compound	symmetry	theory	remark	result	measured
AgZn3InS5	P1	r2SCAN meta-GGA	-	lattice thermal conductivity along a at 300 K by the Boltzmann equation in r2SCAN 4.23 W/(m K); lattice thermal conductivity along b at 300 K by the Boltzmann equation in r2SCAN 3.68 W/(m K); lattice thermal conductivity along c at 300 K by the Boltzmann equation in r2SCAN 3.55 W/(m K); free path beyond which half of the heat is carried at 300 K by the Boltzmann equation in r2SCAN 189.5 nm; mean lattice thermal conductivity with one isotope of each element at 300 K by the Boltzmann equation in r2SCAN 3.85 W/(m K); share of the heat-carrying phonons' scattering that is by four-phonon collisions at 300 K by the Boltzmann equation in r2SCAN 21.4 %	-
SbSiSe	P-1	r²SCAN+rVV10	-	lattice thermal conductivity along a at 300 K by the Boltzmann equation in r2SCAN 3.04 W/(m K); lattice thermal conductivity along b at 300 K by the Boltzmann equation in r2SCAN 9.60 W/(m K); lattice thermal conductivity along c at 300 K by the Boltzmann equation in r2SCAN 2.09 W/(m K); free path beyond which half of the heat is carried at 300 K by the Boltzmann equation in r2SCAN 37.5 nm; mean lattice thermal conductivity with one isotope of each element at 300 K by the Boltzmann equation in r2SCAN 4.66 W/(m K); share of the heat-carrying phonons' scattering that is by four-phonon collisions at 300 K by the Boltzmann equation in r2SCAN 11.8 %	-
SrB2O4	Pbcn	r2SCAN meta-GGA	-	lattice thermal conductivity along a at 300 K by the Boltzmann equation in r2SCAN 2.23 W/(m K); lattice thermal conductivity along b at 300 K by the Boltzmann equation in r2SCAN 9.22 W/(m K); lattice thermal conductivity along c at 300 K by the Boltzmann equation in r2SCAN 2.19 W/(m K); free path beyond which half of the heat is carried at 300 K by the Boltzmann equation in r2SCAN 6.6 nm; mean lattice thermal conductivity with one isotope of each element at 300 K by the Boltzmann equation in r2SCAN 4.82 W/(m K); share of the heat-carrying phonons' scattering that is by four-phonon collisions at 300 K by the Boltzmann equation in r2SCAN 23.5 %	-
frankdicksonite (BaF2)	-	r2SCAN meta-GGA	-	lattice thermal conductivity along a at 300 K by the Boltzmann equation in r2SCAN 7.96 W/(m K); lattice thermal conductivity along b at 300 K by the Boltzmann equation in r2SCAN 7.96 W/(m K); lattice thermal conductivity along c at 300 K by the Boltzmann equation in r2SCAN 7.96 W/(m K); free path beyond which half of the heat is carried at 300 K by the Boltzmann equation in r2SCAN 49.5 nm; mean lattice thermal conductivity with one isotope of each element at 300 K by the Boltzmann equation in r2SCAN 7.99 W/(m K); share of the heat-carrying phonons' scattering that is by four-phonon collisions at 300 K by the Boltzmann equation in r2SCAN 8.6 %	thermal conductivity 11.7 W/(m K), thermal conductivity 0.109 W/(cm K), or 10.9 W/(m K) (single crystal, 305 K)
AgCuGa2O4	P-6m2, hexagonal	r2SCAN meta-GGA	-	lattice thermal conductivity along a at 300 K by the Boltzmann equation in r2SCAN 19.74 W/(m K); lattice thermal conductivity along b at 300 K by the Boltzmann equation in r2SCAN 19.74 W/(m K); lattice thermal conductivity along c at 300 K by the Boltzmann equation in r2SCAN 27.91 W/(m K); free path beyond which half of the heat is carried at 300 K by the Boltzmann equation in r2SCAN 66.8 nm; mean lattice thermal conductivity with one isotope of each element at 300 K by the Boltzmann equation in r2SCAN 22.90 W/(m K); share of the heat-carrying phonons' scattering that is by four-phonon collisions at 300 K by the Boltzmann equation in r2SCAN 9.2 %	-
Ga5Sb3SnTe	P1, triclinic	r²SCAN+rVV10	-	lattice thermal conductivity along a at 300 K by the Boltzmann equation in r2SCAN 13.26 W/(m K); lattice thermal conductivity along b at 300 K by the Boltzmann equation in r2SCAN 13.98 W/(m K); lattice thermal conductivity along c at 300 K by the Boltzmann equation in r2SCAN 13.87 W/(m K); free path beyond which half of the heat is carried at 300 K by the Boltzmann equation in r2SCAN 209.6 nm; mean lattice thermal conductivity with one isotope of each element at 300 K by the Boltzmann equation in r2SCAN 14.05 W/(m K); share of the heat-carrying phonons' scattering that is by four-phonon collisions at 300 K by the Boltzmann equation in r2SCAN 11.7 %	-
LaPdSbO6	P312	r2SCAN meta-GGA	-	lattice thermal conductivity along a at 300 K by the Boltzmann equation in r2SCAN 10.18 W/(m K); lattice thermal conductivity along b at 300 K by the Boltzmann equation in r2SCAN 10.18 W/(m K); lattice thermal conductivity along c at 300 K by the Boltzmann equation in r2SCAN 7.03 W/(m K); free path beyond which half of the heat is carried at 300 K by the Boltzmann equation in r2SCAN 34.4 nm; mean lattice thermal conductivity with one isotope of each element at 300 K by the Boltzmann equation in r2SCAN 9.18 W/(m K); share of the heat-carrying phonons' scattering that is by four-phonon collisions at 300 K by the Boltzmann equation in r2SCAN 4.4 %	-
LuMoO4	C2/c	r2SCAN meta-GGA	without scattering by spins	lattice thermal conductivity along a at 300 K by the Boltzmann equation in r2SCAN 5.36 W/(m K); lattice thermal conductivity along b at 300 K by the Boltzmann equation in r2SCAN 4.57 W/(m K); lattice thermal conductivity along c at 300 K by the Boltzmann equation in r2SCAN 5.58 W/(m K); mean lattice thermal conductivity with one isotope of each element at 300 K by the Boltzmann equation in r2SCAN 5.27 W/(m K); lattice thermal conductivity in its best direction at 300 K by the Boltzmann equation in r2SCAN 5.80 W/(m K)	-